Computed values

- TiPtGe in P63mc: r2SCAN volume of the unit cell 97.62 Å³, number of atoms in the cell 6
- tetragonal tantalum nickel iridium silicide (TaNi$_{4}$Ir$_{4}$Si) in P$\bar{4}$m2, No. 115: r2SCAN volume of the unit cell (20 atoms) 252.6 Å³
- SrMg2AgSi in I4mm: PBEsol volume of the unit cell 230.3 Å³, number of formula units Z 2, volume per atom 23.03 Å³
- Nd3NS3 in Pnma: r²SCAN+rVV10 volume of the unit cell (Z = 4) 639.8 Å³, volume per atom 22.85 Å³
- trigonal Ga$_{3}$NPSb in P3m1, No. 156: PET-MAD-S 1.6 (machine-learned potential) volume of the unit cell (6 atoms) 118.4 Å³, volume per atom 19.73 Å³
- tetragonal intermetallic HfPt$_{2}$Ni in I4/mmm, No. 139: PBEsol volume of the unit cell (8 atoms) 119.2 Å³
- monoclinic BiCuFO$_{2}$ in Cc, No. 9: r²SCAN+rVV10 volume of the unit cell (20 atoms) 257.6 Å³
- orthorhombic zirconium silicide (ZrSi$_{2}$) in Cmcm, No. 63: r2SCAN volume of the unit cell (12 atoms) 201.0 Å³
- orthorhombic hafnium silicide (HfSi) in Cmmm, No. 65: PBEsol volume of the unit cell (4 atoms) 68.38 Å³, volume per atom 17.10 Å³
- CSnZr$_{2}$ MAX phase: PBE volume of the unit cell 145.3 Å³, number of formula units Z 2, volume per atom 18.16 Å³
- Pt3TeS5 in Cm: rVV10 volume of the unit cell (Z = 2) 372.7 Å³, volume per atom 20.70 Å³
- tetragonal strontium zinc gallium germanide (SrZnGaGe$_{2}$) in I$\bar{4}$m2, No. 119: optB86b-vdW volume of the unit cell (Z = 2) 216.3 Å³
- BaMo(BO3)2 in P-1: r²SCAN+U volume of the unit cell (Z = 1) 127.2 Å³
- hexagonal intermetallic SmCrSn$_{3}$ in P6$_{3}$/mmc, No. 194: PBE volume of the unit cell 240.4 Å³, number of atoms in the cell 10, volume per atom 24.04 Å³
- orthorhombic silver copper sulfide (AgCuS) in Cmcm, No. 63: PBEsol volume of the unit cell 211.4 Å³, number of atoms in the cell 12
- monoclinic NOSe$_{2}$Tb$_{3}$ in C2/m, No. 12: r2SCAN volume of the unit cell 587.2 Å³, number of atoms in the cell 28, volume per atom 20.97 Å³
- tetragonal potassium indium telluride (KInTe$_{2}$) in I4/mcm, No. 140: r2SCAN volume of the unit cell 563.2 Å³, number of formula units Z 4, volume per atom 35.20 Å³
- tetragonal intermetallic Ag$_{2}$Hg in I4/mmm, No. 139: PET-OMAD-S (machine-learned potential) volume of the unit cell (6 atoms) 107.9 Å³, volume per atom 17.98 Å³
- monoclinic Be$_{3}$Cl$_{5}$H in Cc, No. 9: r²SCAN+rVV10 volume of the unit cell 758.2 Å³, number of atoms in the cell 36
- orthorhombic GeSi$_{2}$ in Imm2, No. 44: PBEsol volume of the unit cell (Z = 4) 251.8 Å³, volume per atom 20.99 Å³
- monoclinic AlGaGeO$_{5}$ in C2/c, No. 15: HSE06 volume of the unit cell 352.0 Å³, number of formula units Z 4
- tetragonal intermetallic SrAgBi$_{2}$ in I4/mmm, No. 139: r²SCAN+rVV10 volume of the unit cell 462.9 Å³, number of atoms in the cell 16, volume per atom 28.93 Å³
- cubic intermetallic ScPtPdIn in F$\bar{4}$3m, No. 216: r2SCAN volume of the unit cell (Z = 4) 279.1 Å³
- orthorhombic S$_{2}$Sc$_{2}$Te in Immm, No. 71: PBEsol volume of the unit cell 241.4 Å³, number of atoms in the cell 10